First-principles data

Q: What does DFT-LDA give for tetragonal Al$_{2}$BAs$_{3}$ (space group I$\bar{4}$m2)?
A: The unit cell volume (Z = 2) is 230.3 Å³.